Computed values

The (001) face of TiRhSi (space group Pnma) (Ti termination above Si) was studied in r2SCAN, where its outer atoms move out from slab middle (Ti) equals -0.25 Å.
The (001) face of BaRh₂Ge₂ (space group I4/mmm) (a half-occupied layer of Ba termination above Ge) was studied in r2SCAN, where its outer atoms move out from slab middle (Ba) equals -0.34 Å.
The (100) face of Rb₂ZnH₄ (space group Pnma) (Rb termination above H) was studied in r2SCAN, where its outer atoms move out from slab middle (Rb) equals -0.10 Å.
Within r2SCAN, the (010) face of Ag₂ZnSiO₄ (space group Pc) (O termination above AgZnO) is found to have an outer atoms move out from slab middle (O) of -0.02 Å.
Within r2SCAN+rVV10, the (001) face of vanadium pentafluoride (space group Pnma) (F termination above F and 2 F) is found to have an outer atoms move out from slab middle (F) of -0.02 Å.
Within r2SCAN, the (110) face of Heusler LuPd₂In (LuPd₂In termination above LuPd₂In) is found to have an outer atoms move out from slab middle (Lu) of 0.01 Å, an outer atoms move out from slab middle (Pd) of -0.15 Å and an outer atoms move out from slab middle (In) of 0.08 Å.
Within r2SCAN, the (001) face of CuScAs₂O₇ (space group C2) (a half-occupied layer of O termination above As) is found to have an outer atoms move out from slab middle (O) of 0.83 Å.
The (310) face of HfTi₄Bi₄ (space group I4/m) (Bi termination above Ti, Bi and Ti) was studied in r2SCAN, where its outer atoms move out from slab middle (Bi) equals -0.02 Å.
Within r2SCAN, the (0001) face of MgRhTeO₆ (space group P-31c) (a half-occupied layer of Mg termination above 3 O) is found to have an outer atoms move out from slab middle (Mg) of -1.60 Å.
The (103) face of YbOs₂Si₂ (space group I4/mmm) (Os termination above Si) was studied in r2SCAN, where its outer atoms move out from slab middle (Os) equals -0.13 Å.
The (110) face of Ti₂NiIr (space group Fm-3m) (Ti₂NiIr termination above Ti₂NiIr) was studied in r2SCAN, where its outer atoms move out from slab middle (Ti) equals 0.09 Å, its outer atoms move out from slab middle (Ni) equals -0.26 Å and its outer atoms move out from slab middle (Ir) equals -0.18 Å.
Within r2SCAN+rVV10, the (100) face of Sn₂Se₃S (space group P-1) (3 Se termination above S) is found to have an outer atoms move out from slab middle (Se) of 0.01 Å.